Computed values

crystal  symmetry  theory  bulk modulus K [GPa]
rhombohedral KSmTe2  R-3m  r²SCAN+rVV10  31
cubic RhAsTe  P2_13  PET-OMAD-S (machine-learned potential)  123
monoclinic Pb3S2Se  C2/c  DFT (PBEsol)  58
triclinic Y3BiO7  P-1  DFT (r2SCAN)  151